r2SCAN with HSE06 band edges run on Y3O4Br in Cmcm, interstitial O, in the growth limit that most favours this defect (remark: further charges may be stable) finished: formation energy with the Fermi level at midgap = 2.16 eV
r2SCAN+rVV10 with HSE06 band edges run on Y4GeTe4 in C2/m, N on Ge's site, in the growth that favours it most finished: formation energy with the Fermi level at midgap = 1.57 eV
r2SCAN+rVV10 with HSE06 band edges run on wurtz-kesterite Ag2CdSnS4, substitutional F on the S site, at (0.14, 0.33, 0.26) on Wyckoff site 2a, growth optimized to form this defect finished: formation energy with the Fermi level at midgap = 1.00 eV
r2SCAN with HSE06 band edges run on Ir2S3 in Pbcn, interstitial Ir, in the growth that favours it most finished: formation energy with the Fermi level at midgap = 5.20 eV
r2SCAN with HSE06 band edges run on Hf2N2S in P-3m1, S vacancy defect, in the growth limit that most favours this defect (remark: further charges may be stable) finished: formation energy with the Fermi level at midgap = 0.96 eV
r2SCAN with HSE06 band edges run on BiAl2S4 in P4/nnc, substitutional Br on the S site, in the growth limit that most favours this defect finished: formation energy with the Fermi level at midgap = 0.72 eV
r2SCAN with HSE06 band edges run on CaZn3O4 in Cm, interstitial O, in the growth limit that most favours this defect (remark: further charges may be stable) finished: formation energy with the Fermi level at midgap = 1.72 eV
r2SCAN+rVV10 with HSE06 band edges run on TeSe in P1, Br on Se's site, site 1a at 0.5 0.23 0.68, in the growth that favours it most (remark: further charges may be stable) finished: formation energy with the Fermi level at midgap = 1.19 eV
r2SCAN with HSE06 band edges run on α-Al2O3, substitutional C on the O site, in the growth limit that most favours this defect (remark: further charges may be stable) finished: formation energy with the Fermi level at midgap = 4.52 eV
r2SCAN with HSE06 band edges run on LaCuSe2 in P2_1/c, substitutional F on the Se site, 4e (0.09, 0.72, 0.5), under optimal growth conditions for forming this defect finished: formation energy with the Fermi level at midgap = 1.55 eV
r2SCAN with HSE06 band edges run on ordered Ba0.5Sr0.5ZnOSe in P3m1, substitutional Cr on the Zn site, Wyckoff position 1c at (2/3, 1/3, 0.77), chemical potential limit giving the lowest defect formation energy (remark: further charges may be stable) finished: formation energy with the Fermi level at midgap = 1.96 eV
r2SCAN with HSE06 band edges run on Bi2ScGaO6 in P2_1/c, O vacancy defect, 4e (0.15, 0.19, 0.45), under optimal growth conditions for forming this defect (remark: further charges may be stable) finished: formation energy with the Fermi level at midgap = 1.35 eV
r2SCAN with HSE06 band edges run on Al2SiO5 in Pnnm, substitutional B on the Si site, in the growth limit that most favours this defect finished: formation energy with the Fermi level at midgap = 0.33 eV
r2SCAN+rVV10 with HSE06 band edges run on SrCa2P2 in P-3m1, Ca vacancy, in the growth that favours it most finished: formation energy with the Fermi level at midgap = 1.90 eV
r2SCAN+rVV10 with HSE06 band edges run on Ra2SrSe3 in P-3m1, substitutional Er on the Sr site, in the growth limit that most favours this defect finished: formation energy with the Fermi level at midgap = -0.83 eV
r2SCAN with HSE06 band edges run on LaSeF in P6_3/mmc, substitutional N on the Se site, in the growth limit that most favours this defect finished: formation energy with the Fermi level at midgap = 2.80 eV
r2SCAN with HSE06 band edges run on arsenopyrite (FeAsS), As vacancy defect, in the growth limit that most favours this defect (remark: further charges may be stable) finished: formation energy with the Fermi level at midgap = 2.47 eV
r2SCAN+rVV10 with HSE06 band edges run on wurtzite CdSe in P6_3mc, H at an interstitial site, in the growth limit that most favours this defect (remark: further charges may be stable) finished: formation energy with the Fermi level at midgap = 1.47 eV
r2SCAN+rVV10 with HSE06 band edges run on Mg2CdSe3 in Cc, Cd-on-Mg antisite defect, at (0, 0.08, 0) on Wyckoff site 4a, growth optimized to form this defect finished: formation energy with the Fermi level at midgap = -0.01 eV
r2SCAN with HSE06 band edges run on Ca2Zr3O8 in C2/m, Ca vacancy defect, in the growth limit that most favours this defect (remark: further charges may be stable) finished: formation energy with the Fermi level at midgap = 2.22 eV
r2SCAN with HSE06 band edges run on Bi4Cu4S9 in Pnma, substitutional O on the S site, 4c position, (x, y, z) = (0.03, 0.25, 0.88), growth chemical potentials minimizing the defect's E_form finished: formation energy with the Fermi level at midgap = 0.50 eV
r2SCAN with HSE06 band edges run on Ca3Ge2P4 in P2_1/c, Ca vacancy defect, 4e (0.22, 0.18, 0.01), under optimal growth conditions for forming this defect (remark: further charges may be stable) finished: formation energy with the Fermi level at midgap = 1.87 eV
r2SCAN+rVV10 with HSE06 band edges run on GaSe in C2/m, substitutional N on the Se site, Wyckoff position 4i (0.34, 0, 0.32), at the chemical potential limit that most favours the defect finished: formation energy with the Fermi level at midgap = 1.70 eV
r2SCAN+rVV10 with HSE06 band edges run on 2H-MoS2, substitutional F on the S site, in the growth limit that most favours this defect finished: formation energy with the Fermi level at midgap = 1.40 eV
r2SCAN with HSE06 band edges run on beta-RuP4 in P-1, substitutional Se on the P site, Wyckoff position 2i (0.18, 0.16, 0.78), at the chemical potential limit that most favours the defect (remark: further charges may be stable) finished: formation energy with the Fermi level at midgap = 0.83 eV
r2SCAN with HSE06 band edges run on majindeite (Mg2Mo3O8), Mo-on-Mg antisite defect, 2b position, (x, y, z) = (1/3, 2/3, 0.39), growth chemical potentials giving the defect its lowest E_form (remark: further charges may be stable) finished: formation energy with the Fermi level at midgap = 0.35 eV
r2SCAN+rVV10 with HSE06 band edges run on ordered In0.875Ga0.125P in F-43m, H at an interstitial site, in the growth limit that most favours this defect finished: formation energy with the Fermi level at midgap = 1.48 eV
r2SCAN+rVV10 with HSE06 band edges run on Ba2ZrS4 in I4/mmm, S vacancy, site 4e at 0 0 0.16, in the growth that favours it most (remark: further charges may be stable; The perfect crystal gains by a distortion that a defect or a carrier set off in another calculation, so it is probably unstable at 0 K, and these numbers are for the undistorted form) finished: formation energy with the Fermi level at midgap = -1.40 eV
r2SCAN+rVV10 with HSE06 band edges run on TlDySe2 in R-3m, Se on Tl's site, in the growth that favours it most (remark: further charges may be stable) finished: formation energy with the Fermi level at midgap = 0.39 eV
r2SCAN with HSE06 band edges run on In2Ti2O7 in C2/m, substitutional N on the O site, Wyckoff position 4i (0.43, 0, 0.73), at the chemical potential limit that most favours the defect finished: formation energy with the Fermi level at midgap = 2.64 eV
r2SCAN+rVV10 with HSE06 band edges run on LaInGeS4 in P2_1, substitutional Al on the Ge site, in the growth limit that most favours this defect finished: formation energy with the Fermi level at midgap = 0.10 eV
r2SCAN with HSE06 band edges run on Cu3VSe4 in P-43m, substitutional Tb on the Cu site, in the growth limit that most favours this defect finished: formation energy with the Fermi level at midgap = 2.58 eV